Simulation summary

Within r²SCAN+rVV10, La4Pt3Te [P63/mmc, hexagonal] is found to have a mean atomic volume of 28.8 Å³/atom.
Mg migration by the vacancy mechanism in MgFe2PdO6 [R3] (charge: 2, path: the easiest) was studied in HSE06 on a learned potential's paths, where its diffusion barrier along a path using only the mobile ion's own lattice sites equals 3.94 eV.
Within r2SCAN, LaPdCuGe2 [I-4m2, tetragonal] is found to have a worst-axis ρ_0λ of 16.4 ×10⁻¹⁶ Ω m².
FeSiO3 [Pbca, orthorhombic] was studied in r²SCAN+U, where its Fe 3d electron count per atom (filled states) equals 6.2, its mean energy of the filled iron 3d states measured from the valence band edge equals -3.53 eV, its Si 3p electron count per atom (filled states) equals 0.9, its mean energy of the filled silicon 3p states measured from the valence band edge equals -6.74 eV, its O 2p electron count per atom (filled states) equals 5.2 and its mean energy of the filled oxygen 2p states measured from the valence band edge equals -5.02 eV.
Ta2Te3S [P-1, triclinic] was studied in r²SCAN+rVV10, where its 11 component of the elastic stiffness tensor in Voigt notation equals 112 GPa, its 12 component of the elastic stiffness tensor in Voigt notation equals 15.7 GPa, its 13 component of the elastic stiffness tensor in Voigt notation equals 27.5 GPa, its 22 component of the elastic stiffness tensor in Voigt notation equals 42.0 GPa, its 23 component of the elastic stiffness tensor in Voigt notation equals 20.5 GPa and its 33 component of the elastic stiffness tensor in Voigt notation equals 128 GPa.
Within HSE06+SOC, free carriers (electrons) in calciotantite (CaTa4O11) is found to have a peak relaxation-time-normalized power factor at 600 K of 16 ×10¹⁰ W/(m K² s) and a peak relaxation-time-normalized power factor at 900 K of 21 ×10¹⁰ W/(m K² s).
Within r²SCAN with hybrid band edges, a GaN channel with an amorphous Mg0.8Si0.2O1.2 dielectric (remark: a learned potential made the glass) is found to have a valence band offset (VBO, barrier for holes) of 1.598 eV.
Ca8La [I4/mmm] was studied in r2SCAN, where its N_3d(E_F) of Ca in states/(eV·Ca atom) equals 0.56, its N_5d(E_F) of La in states/(eV·La atom) equals 1.08 and its N_4f(E_F) of La in states/(eV·La atom) equals 0.062.